At the r2SCAN with spin–orbit coupling level, InGe2NbO8 [I-4m2] shows a valence-band spin splitting of 0.00 meV, a conduction-band spin splitting of 0.00 meV and a k-linear conduction-band spin-splitting coefficient of 0.09 eV Å.
According to DFT-r2SCAN, LaP7 [P21/c] has a rate of change of the band gap with pressure of -16.8 meV/GPa, a theoretical slope of Eg versus the natural logarithm of volume of 1.00 eV, a theoretical logarithmic volume derivative of the minimum direct bandgap of 0.78 eV and a B of 59.9 GPa.